1. EuB4O7 (space group Pmn21): DFT-r2SCAN theoretical min. direct gap 2.42 eV
2. Ba3 O9 Ti2 Y1 (space group P-3m1): DFT-r2SCAN ρλ along the worst axis 147 ×10⁻¹⁶ Ω m², transport spin polarization Pt -100 %
3. Cmcm YSi(111)/F-43m CdTe(110): r2SCAN+rVV10 shortest distance across the interface 2.59 Å, potential step due to the interface dipole -0.74 eV
4. Co4 Ir2 Ta1 V3 (space group Pmc21): DFT-PBEsol volume 12.3 Å3/atom
5. Fm-3m Pt(100)/I-42m Cu2CdGeSe4(001): r2SCAN+rVV10 (remark: this method failed a lab check: work of separation) work of separation 1.74 J/m^2
6. Sc1 Te1 Y2 (space group Amm2): r2SCAN+rVV10 reflectance at a wavelength of 450 nm 38 %, reflectance at a wavelength of 550 nm 53 %, reflectance at a wavelength of 633 nm 56 %, reflectance at a wavelength of 650 nm 55 %
7. Cs3PuO4(OH)2·3H2O (space group C2/c): r2SCAN+U hull distance 0.0 meV/atom, ρ 4.58 g cm⁻³
8. LaZrSbO6 (space group P312), (10-11) surface: DFT-r2SCAN γ_surf 1.01 J/m^2
9. CoPdSi (space group P4/nmm), Ge substituting for Si, 1 in 8: PBEsol+DMFT long-time d-shell moment in the paramagnet (maximum over sites) 0.246 μ_B, largest instantaneous d-shell magnetic moment 1.362 μ_B
10. TiFeIrAl (space group F-43m), Ge on Al's site: r2SCAN with HSE06 band edges (+/0) level relative to the valence band maximum 1.62 eV, (+/0) level's depth below the conduction band minimum 0.00 eV
11. Fe1 Ni3 (space group R-3m): DFT-r2SCAN magnetization 1.32 T, spin polarization at the Fermi level -67 % [lab value: Fe1 Ni3 (Pm-3m): saturation magnetisation 1.21 T (aged for maximum atomic ordering, approximate value)]
12. elpasolite Rb2KCrF6: r2SCAN+U theoretical energy band gap 4.27 eV